| Crystal | Space group | Method | Frequency of the most intense Raman mode [cm-1] | Area % of the strongest Raman peak | Absolute Raman efficiency of the dominant peak [×10⁻⁹ per cm per sr] | Total Raman efficiency S_tot [×10⁻⁹ per cm per sr] | Average ion-clamped dielectric constant |
|---|---|---|---|---|---|---|---|
| AgGaGeSe4 | No. 82 | r2SCAN+rVV10 and r2SCAN | 178 | 29 | 4900 | 17000 | 7.71 |
| K3La(AsO4)2 | No. 4 | r2SCAN | 854 | 17 | 62 | 370 | 2.89 |
| BaTa2N4 | No. 9 | r2SCAN | 679 | 12 | 150 | 1300 | 5.19 |
| SrGeOS2 | P212121 | r2SCAN | 429 | 29 | 390 | 1300 | 3.92 |
| NbSb3(PO4)6 | No. 146 | r2SCAN | 1241 | 37 | 920 | 2500 | 3.20 |
| olivine-type magnesium thioaluminate | - | r2SCAN | 372 | 38 | 170 | 440 | 4.96 |
| pyrochlore calcium pyrotantalate | - | r2SCAN | 518 | 54 | 170 | 310 | 4.48 |
| La3SbO7 | No. 63 | r2SCAN | 336 | 24 | 160 | 670 | 4.18 |
| KNa2GaO3 | Pnma | r2SCAN | 654 | 52 | 53 | 100 | 2.82 |
| SrV2O6 | Pnma | r2SCAN | 178 | 15 | 500 | 3300 | 4.33 |
| NaLi2Sb | No. 225 | r2SCAN | 300 | 100 | 350 | 350 | 7.76 |
| α-zirconium tetrafluoride | - | r2SCAN | 501 | 16 | 13 | 80 | 2.71 |
| PtS | P42/mmc | r2SCAN | 318 | 89 | 820 | 930 | 12.83 |